First-principles data

Task: estimate the HSE06 result for K4Cs2I5Br (Amm2, #38) ([001]–[010] shear strain: +5.4%).
Answer: mean distance to the nearest neighbour 3.510 Å, shortest distance from K to its first shell of neighbours 3.302 Å and longest distance from K to its first shell of neighbours 3.974 Å

Q: What does PBEsol give for the (101) facet of Rh4Pt5Zn intermetallic (P4/mmm, #123) (thickness t = 10.8 Å)?
A: The mean distance to the nearest neighbour is 2.623 Å, the distance between the film's outermost nuclei is 9.914 Å and the shortest distance between two atoms is 2.554 Å.